compound  symmetry  theory  result
Ag5 Y3  P6̄2m  r²SCAN  plasma energy 3.20 eV; Fermi-surface rms average of v_F 4.07 ×10⁵ m/s; λ × ρ_0 22.1 ×10⁻¹⁶ Ω m²; lowest plasma frequency ω_p 3.01 eV; largest intraband plasma frequency 3.56 eV; resistivity scaling figure of merit ρλ for the best axis 17.3 ×10⁻¹⁶ Ω m²
K2 Te2 Zn1  Ibam  r2SCAN+rVV10  m_e*[010] 0.55 m₀; electron effective mass m_e* along the a direction 0.81 m₀; electron effective mass along c 2.2 m₀